{"formula": "Y2MgPtO6", "sg": "R3", "xc": "DFT-r2SCAN", "Pugh's ductility index (B/G)": 2.15, "longitudinal wave speed cL [km s⁻¹]": 5.52, "S-wave velocity VS [km s⁻¹]": 2.96, "average sound speed v_avg [km s⁻¹]": 3.30, "characteristic Debye temperature Θ [K]": 430, "minimum lattice thermal conductivity [W/(m K)]": 1.2}
{"formula": "Zr₂Ga", "sg": "No. 139", "xc": "optB86b-vdW", "density of states within about 0.2 eV of the Fermi energy [states/eV per atom]": 0.926, "mean Fermi velocity ⟨vF⟩ [10⁵ m/s]": 3.545}
{"formula": "Ba₄YNp₃O₁₂", "sg": "No. 12", "xc": "r2SCAN+U", "energy above the hull (EAH) [meV/atom]": 22, "mass per unit volume [g/cc]": 7.58}
{"formula": "LaAg₃Al", "sg": "No. 107", "xc": "DFT-r2SCAN", "maximum ρλ over the transport axes [×10⁻¹⁶ Ω m²]": 14.3}
{"formula": "Rh₄CuGa₅", "sg": "No. 123", "xc": "DFT-r2SCAN", "ε″ (interband, 3 eV)": 11, "ε″ (interband, 5 eV)": 5.7}
{"formula": "Ta₄AlGa", "sg": "No. 65", "xc": "DFT-PBEsol", "volume per atom [Å^3/atom]": 16.9}
{"formula": "MgZn₂TeO₆", "sg": "No. 15", "case": "mobile holes (h⁺)", "xc": "r2SCAN+SOC", "peak thermoelectric power factor per relaxation time at 300 K [×10¹⁰ W/(m K² s)]": 21, "peak thermoelectric power factor per relaxation time at 600 K [×10¹⁰ W/(m K² s)]": 26, "peak thermoelectric power factor per relaxation time at 900 K [×10¹⁰ W/(m K² s)]": 27}
{"formula": "orthorhombic-I zirconia", "sg": "No. 61", "case": "at a temperature of 600 K", "xc": "DFT-r2SCAN", "lattice thermal conductivity κL [W/(m K)]": 4.6, "lattice contribution to thermal conductivity in the isotopically pure limit [W/(m K)]": 4.7, "lattice thermal conductivity at a grain size of 100 nm [W/(m K)]": 4.1, "phononic thermal diffusivity [mm²/s]": 1.4, "CV per unit volume [MJ/(m³ K)]": 3.24, "heat-capacity-weighted anharmonic linewidth-to-frequency ratio in percent": 3.9}
{"formula": "R-3m Bi₄Se₃(0001) on top of Pmc2₁ AlGaN₂(100) [wurtzite (11-20)]", "xc": "r2SCAN+rVV10 with HSE06 band edges", "remark": "this method failed a lab check: a barrier's change between two metals on one substrate", "Schottky barrier height for electrons [eV]": 2.27, "Schottky barrier height for holes [eV]": 2.12}
{"formula": "CaIn₃", "sg": "No. 221", "case": "at the lattice parameters of CaPb₃", "xc": "MS2", "remark": "doubtful", "density of states within about 0.2 eV of the Fermi energy [states/eV per atom]": 0.572, "mean Fermi velocity ⟨vF⟩ [10⁵ m/s]": 8.014}
{"formula": "δ-MoN-structured MoN(10−11) with a Mo(110) overlayer", "xc": "r2SCAN+rVV10", "work of interfacial separation per unit area [J/m²]": 4.90, "adhesion work (no more than twice the surface energy of the metal) [J/m²]": 4.90, "contact angle [deg]": 63.1, "interfacial distance [Å]": 1.71}
{"formula": "2H-silicon carbide", "case": "vacancy on the carbon sublattice", "xc": "r2SCAN with HSE06 band edges", "charge-state transition level (2−/−) referenced to the VBM [eV]": 2.72, "charge-state transition level (2−/−) under the CBM [eV]": 0.44}
{"formula": "K3TbSi3O8(OH)2", "sg": "Pnma", "xc": "r2SCAN shifted to the HSE06 gap", "refractive index at 589 nm for light polarized along a": 1.60, "nb(589 nm)": 1.58, "refractive index at 589 nm for light polarized along c": 1.59}
{"formula": "GaVO₄ (gallium vanadate)", "sg": "No. 141", "case": "at the lattice parameters of ScVO₄", "xc": "DD-RSH-CAM", "computed bandgap energy [eV]": 4.85}
{"formula": "MgSn2O5", "sg": "Cmcm", "xc": "DFT-r2SCAN", "κL along a at 300 K (BTE, r2SCAN) [W/(m K)]": 11.59, "r2SCAN lattice thermal conductivity κL in the b direction at 300 K from the phonon Boltzmann equation [W/(m K)]": 10.00, "lattice thermal conductivity along the c axis at 300 K (BTE, r2SCAN) [W/(m K)]": 11.86, "phonon mean-free-path at a normalised accumulated thermal conductivity of 0.5 at 300 K (Peierls–Boltzmann equation, r²SCAN) [nm]": 97.6, "average LTC at 300 K excluding isotope scattering, from r2SCAN Boltzmann transport calculations [W/(m K)]": 11.27, "four-phonon scattering fraction for heat-carrying modes at 300 K from the Boltzmann transport equation with r2SCAN [%]": 9.3}
{"formula": "BiWO2", "sg": "R-3m", "case": "neutral Bi vacancy, Bi-rich", "xc": "r2SCAN+U", "unrelaxed E_form [eV]": 0.32, "ΔM_net [Bohr magnetons]": 0.1}
{"formula": "CsNH₂", "sg": "No. 1", "xc": "r2SCAN+SOC", "valence-band spin splitting [meV]": 0.00, "valence-band spin-splitting constant [eV Å]": 0.06, "spin splitting of the conduction band [meV]": 0.00, "CB spin-splitting coefficient α [eV Å]": 0.06}
{"formula": "CaCuBN", "sg": "P4/nmm", "xc": "PET-OMAD-S (machine-learned potential)", "C44 [GPa]": 62.65, "Hill-averaged Poisson ratio": 0.294, "speed of sound (longitudinal, polycrystalline) [km s⁻¹]": 6.625, "transverse elastic wave velocity in the polycrystal [km s⁻¹]": 3.579, "θD from elastic constants [K]": 519.7}
{"formula": "Tl₄TiO₄", "sg": "No. 14", "xc": "DFT-r2SCAN", "volume per atom [Å^3/atom]": 23.8}
{"formula": "orthorhombic lead zirconate", "case": "titanium-for-zirconium substitution, site fraction 1/8", "xc": "DFT-HSE06", "substitution energy E_sub [eV]": 1.12}
{"formula": "MnV₃(PO₄)₄", "sg": "No. 6", "xc": "r2SCAN+U", "pressure derivative of the band gap [meV/GPa]": -17.4, "computed derivative of the band gap with respect to ln V [eV]": 1.14, "computed direct band gap deformation potential ∂Eg,dir/∂ln V [eV]": 0.60, "volume scaling exponent of the magnetic moment": 0.06, "bulk modulus of elasticity [GPa]": 65.2}
{"formula": "CsEuCl3", "sg": "Pm-3m", "xc": "r2SCAN+rVV10", "number of 3p electrons per chlorine atom in filled states": 5.5, "mean energy of the filled chlorine 3p states measured from the valence band edge [eV]": -5.50}
{"formula": "ZrNiGa₂", "sg": "No. 107", "xc": "DFT-r2SCAN", "mean Bader charge on zirconium atoms [e]": 1.48, "mean Bader charge on nickel atoms [e]": -0.84, "mean Bader charge on gallium atoms [e]": -0.32}
{"formula": "Nb₂PdS₅", "sg": "No. 12", "case": "electron carriers", "xc": "r2SCAN+SOC", "remark": "The undoped crystal's own electrons and holes change the coefficient by 10 μV/K or more up to 10²⁰ per cm³ at 300 K, up to 10²¹ at 600 K and up to 10²¹ at 900 K, and the second set's often at heavier doping and lower temperature too. Those values, of which some even have their sign reversed, hang on the overlap, and on giving electrons and holes the same relaxation time. r2SCAN can close a real gap. HSE06 gives these bands no gap", "peak thermoelectric power factor per relaxation time at 300 K [×10¹⁰ W/(m K² s)]": 2.0, "peak thermoelectric power factor per relaxation time at 600 K [×10¹⁰ W/(m K² s)]": 4.2, "peak thermoelectric power factor per relaxation time at 900 K [×10¹⁰ W/(m K² s)]": 5.5}